Calculated properties

amorphous Si36As24Te40 by r²SCAN+rVV10 (remark: a learned potential made the glass) -> vibrational entropy S_vib at 300 K 4.39 k_B per atom, energy of zero-point motion 35.2 meV per atom
amorphous Sn13.3In12.9Zr6.3Zn4.4O63 by r²SCAN+rVV10 (remark: a learned potential made the glass) -> vibrational entropy S_vib at 300 K 2.50 k_B per atom, energy of zero-point motion 64.6 meV per atom